1. FeSc7Cl12 (R-3): HSE06 hybrid DFT sizes of the largest moments within atomic spheres (Fe) 1.10 μB, sizes of the largest moments within atomic spheres (Sc) 0.16 μB
2. InAlF4 (I4/mcm): r2SCAN meta-GGA field gradient Vzz (In) 2.08 ×10²¹ V/m², field gradient's asymmetry (In) 0.00, quadrupole coupling size (In) 38.8 MHz, highest NQR line (In) 6.47 MHz, field gradient Vzz (Al) -2.08 ×10²¹ V/m², field gradient's asymmetry (Al) 0.00
3. ZnF2(110) with a NdCd(110) overlayer: r2SCAN+rVV10 with HSE06 band edges (remark: this method failed a lab check: a barrier's change between two metals on one substrate; 4f levels left out) electron barrier 1.09 eV, hole barrier 5.06 eV
4. CuNCO (P21/m): MGGAC hole mass (harmonic mean over directions) 1.625 m_e